Crystal; Space group; Functional; Result
α-AlLiO2; -; PBE+D3; "unit cell volume (hexagonal axes, 12 atoms) 95.75 Å³; volume per atom 7.979 Å³"
CsRbPtCl6; F-43m; MACE-MPA-0 (machine-learned potential); "unit cell volume 1172 Å³; number of atoms in the cell 36"